Calculated properties

Formula; Symmetry; System; Method; Result
Tl3Pb2NbS6; #12; -; r2SCAN+rVV10 shifted to the HSE06 gap; "computed blueshift of the absorption onset from the bandgap 0.19 eV; threshold energy for direct absorption of 10 per micrometer 1.67 eV; direct absorption coefficient at 589 nm 43 per μm; ideal solar cell efficiency for a 0.5 μm thick absorber with direct absorption only 28.5 %"
MgRuGa; Pmmm; -; r²SCAN; density of states at the Fermi level 0.35 per eV per atom
CaAtBr; C2/m; -; r2SCAN+rVV10 shifted to the HSE06 gap; "refractive index n (λ → ∞) 1.94; ion-clamped dielectric constant 3.77; RI at 589 nm 2.00; zero-frequency electronic birefringence Δn(0) 0.026; birefringence Δn at 589 nm 0.032; Vd 22"
Ba5Rh2Ag; #140; -; r²SCAN; compression modulus 22 GPa
Pd3Ge; Cmcm; -; r²SCAN; "unscreened intraband plasma energy 5.39 eV; unscreened plasma energy (minimum over polarisation directions) 4.88 eV; lowest plasmon energy 19.51 eV; −ε′/ε″ (633 nm) 0.40; fraction of incident sunlight absorbed by an opaque specimen 37 %; visible light transmittance of a 10 nm film 30 %"
Ag3AsSe4; #121; free carriers (electrons); HSE06 + spin-orbit coupling; "peak relaxation-time-normalized power factor at 300 K 3.9 ×10¹⁰ W/(m K² s); peak relaxation-time-normalized power factor at 600 K 13 ×10¹⁰ W/(m K² s); peak relaxation-time-normalized power factor at 900 K 23 ×10¹⁰ W/(m K² s)"
Rb3(B12H12)I; R-3m; -; r²SCAN; "average QTAIM atomic volume of Rb 28.9 Å3; average QTAIM atomic volume of B 6.8 Å3; average QTAIM atomic volume of H 11.4 Å3; average QTAIM atomic volume of I 52.2 Å3"
O-terminated diamond(110) covered by NiGe; -; -; r²SCAN; interfacial energy 0.30 J m-2